Ba4SrMo3O12 (#71)
functional: r²SCAN+U
CBM effective mass: 1.10 m_e

KAuH3 (#139)
functional: HSEsol
remark: doubtful
CBM effective mass: 0.24 m_e

Mg2Zn3CdSe4Te2 (P1)
functional: vdW-DF-cx
CBM effective mass: 0.13 m_e

K2Ca2OsO6 (#12)
functional: DFT-r2SCAN
CBM effective mass: 30.00 m_e